DFT results

[GGA-PBEsol] CoAl2SO8 [Cmmm, no. 65] (remark: another spin order may be lower): magnetic moment = 1.00 μB/formula unit
[r2SCAN meta-GGA] ZrTa3C4 [C2/m, no. 12]: magnetic moment = 0.00 μB/formula unit
[r2SCAN meta-GGA] MgZn7Co16S32 [P-43m]: magnetic moment = 0.00 μB/formula unit
[r2SCANh] Li4IrO4 [I4/m, no. 87]: magnetic moment = 0.00 μB/formula unit
[r2SCANh] Mg8Be8PbSn15P32 [P-4, no. 81]: magnetic moment = 0.00 μB/formula unit
[r2SCAN+rVV10] cesium metagermanate [C2/m, no. 12]: magnetic moment = 0.00 μB/formula unit
[GGA-PBE] Mn2RhCoAs2 [Pm]: magnetic moment = 6.35 μB/formula unit
[r2SCAN+rVV10] anti-Ruddlesden-Popper Ca4Sb2O [I4/mmm]: magnetic moment = 0.00 μB/formula unit